First-principles data

DFT (PBEsol) predicts that CsHfBr3 [P6_3/mmc] has a conventional cell volume of 313.4 Å³ and a number of formula units Z of 2.
r2SCAN meta-GGA predicts that Sr2SeTe [R-3m] has a volume of the conventional unit cell (hexagonal axes) of 410.7 Å³ and a number of formula units Z of 3.
DFT (PBE) predicts that ordered In0.5Al0.5O [R-3m] has a cell volume V (hexagonal axes, 12 atoms) of 144.5 Å³.
DFT (PBEsol) gives Fe2Si [Fmmm] a volume of the conventional unit cell of 124.6 Å³, a number of atoms in the cell of 12 and a volume per atom of 10.38 Å³.
DFT (PBE) predicts that Sc2AlN3 [P-3m1] has a conventional cell volume (Z = 1) of 62.91 Å³ and a volume per atom of 10.49 Å³.
GFN1-xTB (tight binding) gives B4P2AsSb [Pmm2] a unit cell volume of 106.3 Å³ and a number of formula units Z of 1.
r2SCAN meta-GGA predicts that RuCu [P-3m1] has a cell volume V (4 atoms) of 51.24 Å³.
DFT (PBEsol) gives CdHg2S3 [I-4m2] a volume of the conventional unit cell of 303.4 Å³, a number of atoms in the cell of 12 and a volume per atom of 25.28 Å³.
CHGNet 0.3.0+D3(BJ) (machine-learned potential) gives InAsO4 [P3_121] a unit cell volume of 247.8 Å³, a number of formula units Z of 3 and a volume per atom of 13.77 Å³.
HISS predicts that Hf2CSb [P6_3/mmc] has a unit cell volume (Z = 2) of 137.2 Å³.
DFT (PBEsol) predicts that InAlN2 [R-3m] has a volume of the unit cell (hexagonal axes) of 124.8 Å³ and a number of formula units Z of 3.
DFT (PBE) gives CsSnBi [Pnma] a unit cell volume (Z = 4) of 541.3 Å³ and a volume per atom of 45.11 Å³.
r2SCAN meta-GGA gives FePd14Al [P4/mmm] a cell volume (16 atoms) of 235.0 Å³ and a volume per atom of 14.69 Å³.
r²SCANh gives AlOF [Pmn2_1] a cell volume V of 55.62 Å³, a number of atoms in the cell of 6 and a volume per atom of 9.270 Å³.
r2SCAN meta-GGA predicts that CsCdAlTe3 [C222_1] has a unit cell volume of 955.7 Å³, a number of formula units Z of 4 and a volume per atom of 39.82 Å³.
DFT (PBE) gives Cr2P [I4_1/amd] (remark: doubtful) a unit cell volume of 152.2 Å³, a number of atoms in the cell of 12 and a volume per atom of 12.68 Å³.
r2SCAN meta-GGA predicts that AlN [P4_2/mnm] has a unit cell volume of 86.56 Å³ and a number of formula units Z of 4.
HSE06 hybrid DFT gives Ag2GeS2Te [Imm2] a volume of the conventional unit cell (12 atoms) of 306.7 Å³ and a volume per atom of 25.56 Å³.
r²SCAN+rVV10 predicts that C13H16BNO2 [C2/c] has a unit-cell volume of 1239 Å³ and a number of formula units Z of 4.
DFT (PBEsol) predicts that BaCaZnNSb [P21/m] has a cell volume (Z = 2) of 243.3 Å³ and a volume per atom of 24.33 Å³.
MACE-MPA-0 (machine-learned potential) predicts that zircon-type LuVO4 has a conventional cell volume of 317.5 Å³, a number of formula units Z of 4 and a volume per atom of 13.23 Å³.
PET-MAD-S 1.6 (machine-learned potential) predicts that AuCu3 [P4/nmm] has a unit cell volume of 104.4 Å³, a number of atoms in the cell of 8 and a volume per atom of 13.05 Å³.
DFT (PBEsol) gives KAgAsCl6 [C2] a conventional cell volume (Z = 2) of 515.5 Å³ and a volume per atom of 28.64 Å³.
DFT (PBEsol) gives Ba2Cu2PSb [P-6m2] a volume of the conventional unit cell of 153.7 Å³ and a number of formula units Z of 1.
r²SCAN+SOC predicts that InAu2Sb [R-3m] has a cell volume (hexagonal axes) of 272.3 Å³ and a number of formula units Z of 3.
DFT (PBEsol) predicts that BaPd2CS [P4mm] has a volume of the unit cell (Z = 1) of 89.17 Å³.
DFT (PBEsol) gives HfGeSe [P4/nmm] a volume of the unit cell of 109.9 Å³ and a number of formula units Z of 2.
r²SCAN+U gives CsKWF6 [P-31c] a unit-cell volume of 410.4 Å³ and a number of atoms in the cell of 18.
PBE+D3 gives ordered In0.75Ga0.25Sb0.5As0.5 [P-4m2] a unit-cell volume (16 atoms) of 495.3 Å³.
PET-OMAD-S (machine-learned potential) gives ordered InP0.5As0.5 [P-4m2] a volume of the unit cell (4 atoms) of 107.1 Å³.
DFT (PBEsol) gives RuGe [Pm-3m] a unit cell volume of 27.02 Å³ and a number of atoms in the cell of 2.
MACE-MPA-0 (machine-learned potential) gives V3Ru2 [C2/m] a unit cell volume of 135.0 Å³ and a number of atoms in the cell of 10.